{"compound": "CCl2In2", "space_group": "P-3m1", "method": "PBEsol", "cell volume V (5 atoms) [Å³]": 102.2, "volume per atom [Å³]": 20.43}
{"compound": "AlRh7", "space_group": "Fm-3m", "method": "BEEF-vdW", "cell volume V [Å³]": 453.8, "number of atoms in the cell": 32, "volume per atom [Å³]": 14.18}
{"compound": "Mo2S8TiW", "space_group": "P3m1", "method": "PBE+D3(BJ)", "cell volume V (Z = 1) [Å³]": 210.0}
{"compound": "ZnZr", "space_group": "Pm-3m", "method": "WC", "cell volume V (Z = 1) [Å³]": 35.47, "volume per atom [Å³]": 17.73}
{"compound": "scandium fluoride", "space_group": "Fd-3m", "method": "PBE", "cell volume V [Å³]": 1316, "number of atoms in the cell": 64, "volume per atom [Å³]": 20.57}
{"compound": "lutetium scandate", "space_group": "Pnma", "method": "r2SCAN", "cell volume V (Z = 4) [Å³]": 238.0}
{"compound": "BeHgS4Zn2", "space_group": "R3m", "method": "LDA", "cell volume V (hexagonal axes, 24 atoms) [Å³]": 447.9, "volume per atom [Å³]": 18.66}
{"compound": "AlSe4Ta", "space_group": "P2/m", "method": "rev-vdW-DF2", "cell volume V (Z = 1) [Å³]": 139.6}